DFT results

Au₂Ga₂S₃Se (space group C2, monoclinic) was studied in GAM, where its unit cell volume equals 398.7 Å³ and its number of formula units Z equals 2.
Rb₂HgS₂ (space group Pa-3, cubic) was studied in r2SCAN+rVV10, where its conventional cell volume equals 786.4 Å³ and its number of atoms in the cell equals 20.
In2Ti4V2N5 (space group P-3m1) was studied in r²SCAN, where its unit cell volume equals 151.3 Å³ and its number of formula units Z equals 1.
La2MnPdO6 (space group P21/c) was studied in r²SCAN, where its volume of the unit cell (Z = 2) equals 250.8 Å³.
Within r²SCAN, YNiAg (space group Pmma, orthorhombic) is found to have a unit cell volume (6 atoms) of 119.4 Å³.
Within r²SCAN, La2NiGe3 (space group P6/mmm) is found to have a volume of the conventional unit cell of 266.6 Å³, a number of formula units Z of 2 and a volume per atom of 22.22 Å³.
Ti4CoAg (space group P4/mmm) was studied in LDA, where its cell volume V (Z = 1) equals 88.18 Å³.
Cs₂KSc₃F₁₂ (space group R-3m, rhombohedral) was studied in r²SCAN, where its unit cell volume (hexagonal axes, Z = 3) equals 996.3 Å³.
ZrHfRu2 (space group Fm-3m) was studied in HISS, where its unit cell volume equals 270.7 Å³ and its number of formula units Z equals 4.
NaLa(O2)2 (space group P-1) was studied in r²SCAN, where its unit-cell volume equals 312.5 Å³ and its number of atoms in the cell equals 24.
Within r²SCAN, Ba₂Sc₂O₅ (space group Pc, monoclinic) is found to have a unit cell volume (Z = 4) of 580.3 Å³.
Within HISS, ZrCoAs (space group P4/nmm, tetragonal) is found to have a unit-cell volume of 104.5 Å³, a number of atoms in the cell of 6 and a volume per atom of 17.41 Å³.